[DFT-HSE06] YScS3 [Pnma]: calculated band gap = 2.8 eV
[DFT (LDA)] ZrSi (zirconium monosilicide) [Fm-3m]: calculated band gap = 0.0 eV [measured: ZrSi (B27, Pnma): band gap 0 eV (metallic, no gap)]
[DFT-HSE06] CaZnSn2O6 [R3]: calculated band gap = 3.7 eV
[PBE0] cesium lead zinc fluoride (Cs2PbZnF6) [Fm-3m]: calculated band gap = 6.5 eV